Calculated properties

1. Sc5Fe2Cu (space group Fmmm), Cu-site Li, 1 in 4: DFT-PBEsol N(E) within ~0.4 eV of EF 1.142 states/eV per atom